| compound | space group | functional | result |
|---|---|---|---|
| LaPd6Sb3 | P1 | r²SCAN | average net Bader charge per La atom 1.63 e; average net Bader charge per Pd atom -0.39 e; average net Bader charge per Sb atom 0.25 e |
| CaEu2IrO6 | P2_1/c | r²SCAN | number of electrons in occupied 5d states per Eu atom 1.0; EF-referenced center of mass of the occupied Eu 5d partial DOS -4.09 eV; number of electrons in occupied 4f states per Eu atom 6.5; EF-referenced center of mass of the occupied Eu 4f partial DOS -0.73 eV; number of electrons in occupied 5d states per Ir atom 6.4; EF-referenced center of mass of the occupied Ir 5d partial DOS -4.36 eV |